At the r2SCAN level, ZrAlF₇ [No. 67] shows a volume of the conventional unit cell (36 atoms) of 410.0 Å³.